First-principles data

crystal	symmetry	theory	result
V2MoIr	P4/mmm	r²SCAN+SOC	magnetic anisotropy constant -0.47 MJ/m³; magnetic anisotropy energy -0.054 meV per magnetic atom; spin magnetisation 0.18 T
Cs2NaCrF6	R-3m	r²SCAN+SOC	magnetic anisotropy constant -0.0068 MJ/m³; magnetic anisotropy energy -0.0072 meV per magnetic atom; spin magnetisation 0.21 T
MnIr6Al5	Cmmm	r²SCAN+SOC	magnetic anisotropy constant 0.39 MJ/m³; magnetic anisotropy energy 0.40 meV per magnetic atom; magnetic anisotropy field 3.0 T; magnetic hardness parameter 2.14; bound on the energy product 21 kJ/m³; spin magnetisation 0.33 T
V6Mn5Ga	Immm	r²SCAN+SOC	magnetic anisotropy constant 0.049 MJ/m³; magnetic anisotropy energy 0.0045 meV per magnetic atom